Task: estimate the r²SCAN result for Br2ClN3Sr6 (P-3m1, #164).
Answer: unit cell volume (Z = 1) 288.4 Å³

Q: What does PBEsol give for GaIn2P3 (P3m1, #156)?
A: The unit cell volume (6 atoms) is 141.7 Å³.

Task: estimate the r2SCAN+rVV10 result for TlNbO2Br2 (Amm2).
Answer: unit cell volume (Z = 2) 276.7 Å³

Task: estimate the MACE-MPA-0 (machine-learned potential) result for AgAuIn4Yb2 (Amm2, #38).
Answer: unit cell volume 389.1 Å³ and number of atoms in the cell 16